Simulation summary

PtIrTi₄ (P4/mmm, No. 123)
functional: vdW-DF2
unit cell volume: 99.98 Å³
number of formula units Z: 1

SnF2 (P42/mnm)
functional: r2SCAN
unit cell volume (6 atoms): 114.1 Å³

MoAl₆O₁₂ (R-3, No. 148)
functional: HSE06
unit cell volume (hexagonal axes, Z = 3): 511.0 Å³

Sb₃AsSe₆ (P2₁/m, No. 11)
functional: r2SCAN+D3(BJ)
unit cell volume (20 atoms): 557.2 Å³

SnTiPbBaO₆ (F-43m, No. 216)
functional: LDA
unit cell volume (40 atoms): 511.7 Å³

Hg₂SeTe (R3m, No. 160)
functional: PET-OMat-S (machine-learned potential)
unit cell volume (hexagonal axes, 12 atoms): 406.8 Å³

Ba₂As (I4/mmm, No. 139)
functional: r2SCAN+rVV10
unit cell volume (12 atoms): 444.1 Å³
volume per atom: 37.01 Å³

VNbO₄ (Cmmm, No. 65)
functional: r2SCAN
unit cell volume: 132.5 Å³
number of atoms in the cell: 12
volume per atom: 11.04 Å³